Simulation summary

1. AlBAsSb in Pmm2, under biaxial strain of -0.5% in the (001) plane: r2SCAN meta-GGA longest distance from As to its first shell of neighbours 2.427 Å, strain normal to the (001) plane 0.323 %